First-principles data

Compound & Symmetry & Functional & Conventional cell volume [Å³] & Number of formula units Z \\
\hline
Cd3O2Se & No. 164 & SevenNet-0 (machine-learned potential) & 97.92 & 1 \\